Computed values

When Se₂Zr (space group Pbcn) is calculated with DFT (PBEsol), the unit-cell volume (36 atoms) is 890.8 Å³.